Calculated properties

* La2AuZn4Si3 (No. 115): DFT-r2SCAN spectral reflectance R(λ) at 450 nm 55 %, spectral reflectance R(λ) at 550 nm 54 %, spectral reflectance R(λ) at 633 nm 54 %, spectral reflectance R(λ) at 650 nm 54 %
* 59.5HfO2–32.4TiO2–8.1Y2O3 glass (mol%): r2SCAN+rVV10 (remark: a learned potential made the glass; this method failed its lab check; its conductivities tend to be low) κ at 300 K in the Allen-Feldman model 0.865 W/(m·K), thermal diffusivity coefficient at 300 K 0.339 mm²/s